Simulation summary

Sr4CrTaO8 (Cmmm), absolute temperature 300 K by r2SCAN+U → median free path (heat carriers) 19 nm, median speed (heat carriers) 3.1 km/s, median lifetime (heat carriers) 6.0 ps
interface between AuCu3 and GaN(0001) by r2SCAN with HSE06 band edges (remark: this method failed its lab check) → electron barrier 1.07 eV, hole barrier 2.08 eV
ordered In0.75Al0.25N (Cm), magnesium atom occupying an indium lattice site, 2a site (0, 0, 0), in equilibrium with the host's decomposition products by r2SCAN with HSE06 band edges (remark: further charges may be stable) → formation energy with Fermi level in mid gap 1.10 eV
CdVO3 (Pnma), neutral oxygen vacancy, O-rich growth conditions by DFT-r2SCAN → defect formation energy 4.10 eV
Hf2ZrNi4Si4 (Immm) by MACE-MPA-0 (machine-learned potential) (remark: without LO-TO splitting) → top optical phonon 377 cm⁻¹
Cu3NiAl8 (Pm-3m) by DFT-PBEsol → computed band gap 0.00 eV
Ti4Fe (I4/mmm) by DFT-r2SCAN → unscreened plasma energy of free electrons 3.38 eV, least unscreened plasma energy over polarisations 2.33 eV, lowest plasmon 9.37 eV, sunlight absorbed by an opaque piece 42 %, daylight through a 10 nm film 18 %, width of hyperbolic range 0.00 eV
NiMnTi2O6 (R3), at 300 K by r2SCAN+U → median free path (heat carriers) 58 nm, median speed (heat carriers) 4.0 km/s, median lifetime (heat carriers) 11 ps